{"compound": "m-ZrO2", "system": "Ti_Zr–Ge_Zr complex", "method": "DFT-HSE06", "transition level above valence band (+1/0) [eV]": 0.72, "transition level below conduction band (+1/0) [eV]": 4.49, "transition level above valence band (0/-2) [eV]": 3.71, "transition level below conduction band (0/-2) [eV]": 1.50, "transition level above valence band (-2/-3) [eV]": 4.07, "transition level below conduction band (-2/-3) [eV]": 1.14}
{"compound": "largely disordered Tl3Ir on amorphous ZrO2 with 2 O/nm² between them", "method": "r2SCAN with HSE06 band edges", "remark": "a learned potential made the glass; doubtful", "hole barrier [eV]": 3.345}
{"compound": "BiAsSe3", "space_group": "P21/m, No. 11", "method": "r2SCAN with spin–orbit coupling", "remark": "The undoped crystal's own electrons and holes change the coefficient by 10 μV/K or more up to 10¹⁹ per cm³ at 600 K and up to 10²⁰ at 900 K, and the second set's often at heavier doping and lower temperature too. Those values hang on the gap, and on giving electrons and holes the same relaxation time. r2SCAN usually makes a gap too narrow. HSE06 gives these bands a gap of 0.67 eV", "undoped Seebeck coefficient with scattering by density of states (300 K) [μV/K]": -646, "undoped Seebeck coefficient with scattering by density of states (600 K) [μV/K]": -281, "undoped Seebeck coefficient with scattering by density of states (900 K) [μV/K]": -149}
{"compound": "NaPr3Ge4O13", "space_group": "P-1, No. 2", "method": "DFT-r2SCAN", "mean electron mass [m_e]": 0.46}